First-principles data

At the r2SCAN+rVV10 level, the rhombohedral Al2O3(11-23)/CdP2(100) interface shows an interface separation energy of 0.744 J/m², a shortest distance across the interface of 2.23 angstrom and a potential step due to the interface dipole of 0.127 eV. According to HSE06 with spin–orbit coupling, conduction-band electrons in Ca6O8Ti in Fm-3m, cubic has a thermopower at room temperature for a doping level of 1e+18 cm⁻³ of -652 uV/K, a thermopower at room temperature for a doping level of 1e+19 cm⁻³ of -455 uV/K, a thermopower at room temperature for a doping level of 1e+20 cm⁻³ of -262 uV/K and a thermopower at room temperature for a doping level of 1e+21 cm⁻³ of -102 uV/K. According to r2SCAN meta-GGA, Cu4HfIr in F-43m, cubic has an orbital-resolved DOS at E_F for Hf 5d (eV⁻¹ per Hf atom) of 1.56, an orbital-resolved DOS at E_F for Ir 5d (eV⁻¹ per Ir atom) of 0.69 and an orbital-resolved DOS at E_F for Cu 3d (eV⁻¹ per Cu atom) of 0.31. At the r2SCAN meta-GGA level, Pd5PtAl2 in Pbam shows a shortest Pt–Al distance of 2.71 angstrom and a d_NN(Pd–Pd) of 2.73 angstrom. At the r2SCAN meta-GGA level, HoCo2Ge2 in I4/mmm shows a volume of 15.6 Å^3/atom. According to r2SCAN meta-GGA, BaCaZn2 in P4/mmm, tetragonal has a lightness (L*) of 82, a color coordinate a* of -3, a CIE b* of 13 and a C* (CIELAB color) of 13. According to r2SCAN meta-GGA, Co2Pt3Rh4 in C2/m, monoclinic has a Fermi-level density of states of 1.02 per eV per atom. At the r2SCAN meta-GGA level, As2BaSr2 in P-3m1, trigonal shows a theoretical band gap of 1.76 eV.